Crystal & Symmetry & Theory & Result \\
\hline
MoRh5Pt6 & Immm & r2SCAN meta-GGA & volume of the unit cell 350.4 Å³; number of atoms in the cell 24 \\
WAlB MAB phase & - & GGA-PBEsol & volume of the unit cell 137.8 Å³; number of atoms in the cell 12 \\
BaCaGeBi & Pmmm & r²SCAN+SOC & volume of the unit cell 127.2 Å³; number of formula units Z 1 \\
orthorhombic MgGeN2 & Pna21 & MACE-MPA-0 (machine-learned potential) & volume of the unit cell (Z = 4) 195.2 Å³; volume per atom 12.20 Å³ \\
AuInSn3 & Cc & PET-OMat-S (machine-learned potential) & volume of the unit cell 523.0 Å³; number of atoms in the cell 20; volume per atom 26.15 Å³ \\
Zr2Ga & P63/mmc & r2SCAN meta-GGA & volume of the unit cell 119.8 Å³; number of atoms in the cell 6; volume per atom 19.96 Å³ \\
Ta3Mo4 & I4/mmm & r2SCAN meta-GGA & volume of the unit cell (Z = 2) 231.6 Å³ \\
EuCuW2O8 & P-1 & r²SCAN+U & volume of the unit cell 317.8 Å³; number of formula units Z 2; volume per atom 13.24 Å³ \\
HgZn4S2Te3 & R3m & r²SCAN+rVV10 & volume of the unit cell (hexagonal axes) 769.5 Å³; number of formula units Z 3 \\
Ni7Si4 & P-6m2 & GGA-PBEsol & volume of the unit cell 122.6 Å³; number of atoms in the cell 11 \\
BaRuSi & P4/nmm & r²SCAN+rVV10 & volume of the unit cell (Z = 2) 173.1 Å³; volume per atom 28.85 Å³ \\
Sc2ZrNiCu2Ga3 & Amm2 & SevenNet-0 (machine-learned potential) & volume of the unit cell (18 atoms) 293.3 Å³ \\
In6PAs3Sb2 & P3m1 & SevenNet-0 (machine-learned potential) & volume of the unit cell 300.3 Å³; number of formula units Z 1 \\
Ba4SeTe3 & Pmmm & r²SCAN+D4 & volume of the unit cell 334.3 Å³; number of formula units Z 1 \\
ZrWO2 & P-6 & PET-OMat-S (machine-learned potential) & volume of the unit cell 152.5 Å³; number of atoms in the cell 12 \\
FeGeO3(OH) & Pm & r²SCAN+U & volume of the unit cell (7 atoms) 61.60 Å³ \\
BaPt2Sb2 & P4/nmm & r2SCAN meta-GGA & volume of the unit cell 243.4 Å³; number of formula units Z 2 \\
SrPbZr2O6 & Pmm2 & MACE-MPA-0 (machine-learned potential) & volume of the unit cell 150.6 Å³; number of formula units Z 1; volume per atom 15.06 Å³ \\
YGe2TaO8 & I-4 & SevenNet-0 (machine-learned potential) & volume of the unit cell 262.6 Å³; number of formula units Z 2 \\
Sc6TaO12 & R-3 & TM & volume of the unit cell (hexagonal axes, Z = 3) 658.3 Å³ \\
AuNiS2 & R-3m & SevenNet-l3i5 (machine-learned potential) & volume of the unit cell (hexagonal axes, Z = 3) 211.1 Å³ \\
K2AlTlTe4 & I-42m & DFT-LDA & volume of the unit cell (16 atoms) 501.0 Å³; volume per atom 31.31 Å³ \\
Gd2CI & R-3m & r2SCAN meta-GGA & volume of the unit cell (hexagonal axes) 285.2 Å³; number of formula units Z 3 \\
Mg4RuZn3 & P4/mmm & PET-OMat-S (machine-learned potential) & volume of the unit cell 138.5 Å³; number of formula units Z 1; volume per atom 17.32 Å³ \\
ZnTe & P42/mnm & r²SCAN+rVV10 & volume of the unit cell 236.6 Å³; number of formula units Z 4 \\
Cu3AsS4 & P-43m & r2SCAN meta-GGA & volume of the unit cell 145.4 Å³; number of formula units Z 1 \\
CdCrF6 & R-3 & HSE06 hybrid DFT & volume of the unit cell (hexagonal axes) 351.9 Å³; number of atoms in the cell 24 \\
CaPt2AlSi & P4/nmm & r2SCAN meta-GGA & volume of the unit cell 179.2 Å³; number of atoms in the cell 10; volume per atom 17.92 Å³ \\
HfSi2C3 & P3m1 & r2SCAN meta-GGA & volume of the unit cell 145.5 Å³; number of formula units Z 2 \\
CsSi21As3 & Pm & r2SCAN meta-GGA & volume of the unit cell 582.2 Å³; number of formula units Z 1 \\
BaGa4Zn3 & P4/mmm & vdW-DF-C09 & volume of the unit cell (Z = 1) 158.7 Å³ \\
Sn2(BF4)IF2 & P1 & r²SCAN+rVV10 & volume of the unit cell 188.9 Å³; number of formula units Z 1; volume per atom 18.89 Å³ \\